Computed values

r2SCAN+rVV10 run on La6SbAs2Te3 (space group C2/m) finished: tellurium 5s density of states at the Fermi energy per eV per tellurium atom = 0.002, tellurium 5p density of states at the Fermi energy per eV per tellurium atom = 0.067
DFT (r2SCAN) run on tetragonal YCuAsO (space group P4/nmm, tetragonal) finished: yttrium 4d density of states at the Fermi energy per eV per yttrium atom = 0.12, copper 3d density of states at the Fermi energy per eV per copper atom = 0.41, arsenic 4s density of states at the Fermi energy per eV per arsenic atom = 0.026, arsenic 4p density of states at the Fermi energy per eV per arsenic atom = 1.07, oxygen 2p density of states at the Fermi energy per eV per oxygen atom = 0.061